First-principles data

LiScPtSi (F-43m)
functional: r2SCAN meta-GGA
cell volume V: 235.7 Å³
number of atoms in the cell: 16

CaCd4O5 (P-6m2)
functional: r2SCAN+rVV10
cell volume (20 atoms): 306.6 Å³